Computed values

At the DFT (r2SCAN) level, YAu₄Zn₆ [#187] shows a Re(ε) at 633 nm of -17 and an Im(ε) at 633 nm of 19.
At the DFT (r2SCAN) level, ThSnS [#129] shows a minimum Sn–Sn interatomic distance of 2.90 angstrom and a dNN(Th–S) of 2.91 angstrom.
At the r²SCAN and r²SCAN+rVV10 level, Ba₂TiS₄ [#62] shows a static dielectric constant κ of 15.
At the DFT (r2SCAN) level, Nb2AuGa [P4/mmm] shows a bandwidth of hyperbolic dispersion of 0.00 eV and an absorptive part ε2 of the interband dielectric function averaged from 800 to 2500 nm of 39.